SrCa3Ir2Au2In8 [Cm] was studied in DFT-HSE06, where its volume of the unit cell equals 757.1 Å³, its number of formula units Z equals 2 and its volume per atom equals 23.66 Å³.

TaNbFe4 [P-3m1] was studied in DFT-PBEsol (remark: doubtful), where its volume of the unit cell (12 atoms) equals 148.0 Å³.

Hf5Ga2C3 [R-3m] was studied in DFT-PBEsol, where its volume of the unit cell (hexagonal axes, 30 atoms) equals 455.8 Å³.

CsCuCl2 [Cmcm] was studied in DFT-PBE, where its volume of the unit cell (16 atoms) equals 456.3 Å³.